Simulation summary

Formula; Symmetry; Theory; Remark; Result
Ga3Al5N7P; P3m1; PET-OMat-S (machine-learned potential); -; average volume per atom 11.9 Å³ per atom
In2SnO5; Cmcm; DFT (r2SCAN); -; "modulus of elasticity in shear 54.4 GPa; elastic modulus (E) 147 GPa; Poisson's ratio (μ) 0.35; calculated density 6.29 g cm⁻³; bulk modulus −V(∂P/∂V) 161 GPa; universal elastic anisotropy (AU) 1.1"
Nb2V3B6; Cmmm; DFT (r2SCAN); -; "interband contribution to ε2 at 0.5 eV 62; interband contribution to ε2 at 0.75 eV 37; interband contribution to ε2 at 1 eV 39; interband contribution to ε2 at 1.25 eV 33; interband contribution to ε2 at 1.5 eV 28; interband contribution to ε2 at 2 eV 21"
Ba3HfZr2O9; P-3m1; GW (G₀W₀@r2SCAN); -; "theoretical lowest direct bandgap 5.59 eV; Z factor at the valence band edge 0.76; quasiparticle weight at the conduction band minimum 0.83; theoretical E_gap with SO coupling 5.29 eV; theoretical lowest direct energy gap with spin–orbit effects 5.50 eV"
ZnSb2H4F16; P-1; r2SCAN+rVV10 shifted to the HSE06 gap; -; "n(0) 1.44; ε∞ 2.06; index of refraction at 589 nm 1.44; Δn (long-wavelength limit) 0.033; optical anisotropy Δn (589 nm) 0.034; Abbe coefficient 90"
Ta3VNb2Ru2; Fmmm; DFT (LDA); -; theoretical energy gap 0.00 eV
Fm-3m Pt(110) on Fd-3m Bi2Sn2O7(110); -; r2SCAN+rVV10; this method failed a lab check: work of separation; work of separation 1.05 J/m^2
ordered CuGa0.5Al0.5S2; C2; hybrid DFT (HSE06); -; "calculated density 3.892 g cm⁻³; mean nearest-neighbor separation 2.282 Å"